Computed values

## cubic iron (Fe) (Fm-3m, No. 225)
GW (G0W0@PBEsol) results
remark: doubtful
theoretical band gap: 0.0 eV
expt.: Fe (Im-3m): band gap = 0 eV (a metal, no gap)

## tetragonal ordered MgSn<sub>0.5</sub>Ge<sub>0.5</sub>P<sub>2</sub> (I-4, No. 82), V<sub>P</sub> center
HSE06 results
remark: further charges may be stable
transition level above valence band (+3/+1): 0.04 eV
transition level below conduction band (+3/+1): 2.23 eV
transition level above valence band (+1/0): 0.93 eV
transition level below conduction band (+1/0): 1.34 eV
transition level above valence band (0/-1): 1.22 eV
transition level below conduction band (0/-1): 1.06 eV

## monoclinic TaV<sub>5</sub>Ga<sub>6</sub> (P2/m, No. 10)
r²SCAN results
volume: 15 Å³ per atom

## monoclinic KSn(C<sub>2</sub>O<sub>4</sub>)F (P2<sub>1</sub>/c, No. 14)
r²SCAN results
r2SCAN gap without the coupling: 2.84 eV

## full-Heusler Ba<sub>2</sub>AuSb
GGA-PBEsol results
theoretical band gap: 0.5 eV

## Nb4Mn5Al (P4/mmm)
r²SCAN results
electrons per atom (filled shells, Nb 4d): 4.3
band centre from the Fermi level (filled shells, Nb 4d): -2.72 eV
electrons per atom (filled shells, Mn 3d): 5.8
band centre from the Fermi level (filled shells, Mn 3d): -2.31 eV
electrons per atom (filled shells, Al 3p): 2.6
band centre from the Fermi level (filled shells, Al 3p): -3.53 eV

## cubic Fr<sub>2</sub>KScCl<sub>6</sub> (Fm-3m, No. 225)
r2SCAN+rVV10 results
energy above hull: 0.0 meV/atom
density: 3.86 g/cm³
formation energy with spin-orbit coupling: -2.467 eV/atom

## tetragonal Fe<sub>3</sub>Rh<sub>4</sub>Al (P4/mmm, No. 123)
r²SCAN results
bulk modulus: 215 GPa